Ba₃Ag₈ (Immm, No. 71); r2SCAN; magnetic moment per formula unit: 0.00 μB
Zr₃Te (P4₂/n, No. 86); r2SCAN; magnetic moment per formula unit: 0.00 μB
Ca₃HgCo₁₆O₃₂ (P1, No. 1); r2SCAN+U (remark: the magnetic order is undecided); magnetic moment: 0.00 μB per formula unit
PtNi₂Ga (P4/mmm, No. 123); HSE06; total spin moment: 1.24 μB per formula unit
iron digermanide (FeGe₂) (I4/mcm, No. 140); r2SCAN+rVV10 (remark: in its own antiferromagnetic order); magnetic moment per formula unit: 0.00 μB
thorium nitride chloride (ThNCl) (P4/nmm, No. 129); HSE06; total spin moment: 0.00 μB per formula unit
TaMoCo6 (P4/mmm); WC (remark: doubtful); net magnetic moment: 0.00 μB/formula unit
NaSbCrO₄ (P4₃22, No. 95); PBE+U; magnetic moment per formula unit: 0.00 μB
Co₂Ge₃S₃ (R-3, No. 148); PBE; magnetic moment per formula unit: 0.00 μB
PbPtSe (R3); r2SCAN; magnetic moment: 0.00 μB per formula unit
Mg₂Co₃Si (P6₃/mmc, No. 194); r2SCAN; magnetic moment per formula unit: 0.11 μB
zircon lutetium vanadate; r2SCAN; magnetic moment: 0.00 μB/formula unit
PdNi3 (Cmmm); r2SCAN (remark: another spin order may be lower); total spin moment: 2.56 μB per formula unit
Sc2TeO6 (P321); r2SCAN; magnetic moment: 0.00 μB per formula unit
CsPb3O6 (Cm); r2SCAN; net moment: 0.00 μB/formula unit
Cu2GeO5 (R-3m); r2SCAN; magnetic moment per formula unit: 0.00 μB
FeIr2B (P-6m2); r2SCAN; magnetic moment: 3.33 μB/formula unit
V₂Mo₄InO₁₇ (P-3m1, No. 164); r2SCAN (remark: another spin order may be lower); net magnetic moment: 1.01 μB/formula unit
anti-Ruddlesden-Popper Ba₄Sb₂O (I4/mmm, No. 139); r2SCAN; magnetic moment per formula unit: 0.00 μB
Hf6CoGa2 (P-62m); r2SCAN (remark: the magnetic order is undecided); magnetic moment: 0.33 μB per formula unit
LaMg2TaO6 (Pc); r2SCAN; net moment: 0.00 μB per formula unit
Cu3Au-type MnPt₃; PBE; magnetic moment: 4.30 μB/formula unit
YAlSiS (P3m1); r2SCAN; net moment per formula unit: 0.00 μB
Ti₃ON (R3c, No. 161); r2SCAN; net moment: 0.00 μB per formula unit
ScPdSn (F-43m, No. 216); PBEsol; net magnetic moment: 0.00 μB/formula unit
CoNiTiSnO₆ (R3, No. 146); PBEsol (remark: another spin order may be lower); net moment: 5.0 μB per formula unit
Ti₅SnC₃S (R3m, No. 160); r2SCAN; total magnetic moment per formula unit: 0.00 μB
Rb₂ZrBr₂Cl₄ (I4/m, No. 87); r2SCAN+rVV10; net magnetic moment per formula unit: 0.00 μB
Ca₂IrNi (R3m, No. 160); r2SCAN+rVV10; total spin moment: 0.34 μB/formula unit
LaFeSn3 (I4mm); r2SCAN; total magnetic moment: 1.34 μB per formula unit
Ti₆Co₅Ir (Immm, No. 71); HSE06; net magnetic moment: 5.34 μB per formula unit
thallium(III) oxychloride (TlOCl) (Pmmn, No. 59); r2SCAN+rVV10; net moment per formula unit: 0.00 μB